Calculated properties

Task: estimate the HSE06+BSE result for O2 Se1 in Aea2, orthorhombic.
Answer: binding energy of the lowest Q = 0 exciton 1.461 eV and excitation energy of the lowest-lying bright excitonic state 2.003 eV

Q: What does r2SCAN meta-GGA give for La3 Rb3 S3 Se1 Te2 in Cm, monoclinic (in the K3La3S3Te2Se lattice)?
A: The ⟨dNN⟩ is 3.061 Å and the mean distance d_avg of the 6 nearest atoms from the Rb site is 3.418 Å.

Task: estimate the r2SCAN meta-GGA result for Ca2BN2F in Pnma.
Answer: D_calc 2.76 g/cm³, energy relative to the most stable decomposition products -20 meV atom⁻¹ and cohesive energy of the solid 5.57 eV per atom
Experiment gives it a density of 2.745 g/cm³ (orthorhombic, from X-ray cell).

Task: estimate the r2SCAN meta-GGA result for Co2 Hf3 Pd1 in P4/mmm, tetragonal.
Answer: abs(m_spin) on Hf (SOC) 0.12 μ_B and abs(m_spin) on Co (SOC) 1.49 μ_B

Q: What does r2SCAN with HSE06 band edges give for a N dopant on an O site (N_O) in Ca1 O6 V2 in C2/m, monoclinic (4i site at (0.25, 0, 0.4)) (remark: further charges may be stable)?
A: The emission FWHM at 300 K for hole capture in charge state -1 is 0.60 eV.

Q: What does r2SCAN meta-GGA give for the 121Sb Mössbauer parameters of Au1 C2 Sb1 Y4 in P-6m2, hexagonal?
A: The Sb isomer shift δ (vs. InSb) is -0.34 mm/s, the antimony nuclear quadrupole coupling e²Qq is 13.99 mm/s, the electric field gradient Vzz at Sb is -31.9 ×10²¹ V/m² and the Sb-site field-gradient asymmetry parameter is 0.00.

Task: estimate the HSE06+SOC result for electron carriers in ordered Ba0.2Sr0.8S in Immm, orthorhombic.
Answer: peak thermoelectric power factor per relaxation time at 300 K 9.3 ×10¹⁰ W/(m K² s), peak thermoelectric power factor per relaxation time at 600 K 25 ×10¹⁰ W/(m K² s) and peak thermoelectric power factor per relaxation time at 900 K 48 ×10¹⁰ W/(m K² s)

Task: estimate the PBEsol+DMFT at 600 K with a fixed double counting, paramagnetic result for C14 Laves phase NbFe2 in P63/mmc, hexagonal (double counting: fixed, bands: pbesol, kelvin: 600).
Answer: DMFT spectral gap in the paramagnetic state 0.0 eV, mass enhancement m*/m from DFT+DMFT 1.87, DMFT-calculated electronic heat capacity coefficient per f.u. 19.5 mJ/(mol K²), maximum persistent local magnetic moment along one axis in the paramagnetic state (DMFT) 0.78 μ_B and largest instantaneous local magnetic moment along one axis from DMFT 2.00 μ_B

Task: estimate the r2SCAN meta-GGA result for the (021) surface of Hf3Zr6N in Cmc21.
Answer: surface energy σ 2.04 J/m2

Task: estimate the r2SCAN meta-GGA result for Ir1 Pt4 Rh5 in P4/mmm, tetragonal.
Answer: magnetic polarization J 0.12 T and Fermi-level spin polarization 1 %

Task: estimate the r2SCAN meta-GGA result for La3 O12 Y5 in P1, triclinic.
Answer: square of the largest thickness-shear coupling factor k 0.2 %, maximum effective transverse piezoelectric coefficient e31,f 0.11 C/m2 and maximum energy harvesting figure of merit 0.09 GPa

Q: What does r2SCAN meta-GGA give for Co1 Si1 Tb1 in P4/nmm, tetragonal?
A: The g(EF) is 0.41 per eV per atom.

Q: What does r2SCAN+rVV10 give for the I41/amd MoB(001)/Ibam SiS2(010) interface (remark: this method failed a lab check: work of separation)?
A: The interface separation energy is 0.75 J/m2.

Q: What does DFT (PBEsol) give for Ni5Cu3 in Cmmm?
A: The density of states within about 0.2 eV of the Fermi energy is 1.228 states/eV per atom, the spin polarization near EF is -51.04 % and the max. atomic spin moment ms is 0.465 μ_B.

Task: estimate the DFT-LDA result for ordered AlAs0.5P0.5 in P-4m2, tetragonal.
Answer: 58.4 nm reflectivity calculated with time-dependent DFT 3.8 %, 30.4 nm reflectivity calculated with time-dependent DFT 0.12 %, 1/α at 58.4 nm (TDDFT) 67.1 nm and 1/α at 30.4 nm (TDDFT) 214.6 nm

Task: estimate the r2SCAN+D3(BJ)-ATM result for Ba4SbCl5 in Immm.
Answer: lowest zone-centre optic mode frequency (negative when imaginary) 36.23 cm⁻¹, orientationally averaged electronic relative permittivity εr,∞ 3.733 and directionally averaged long-wavelength refractive index 1.932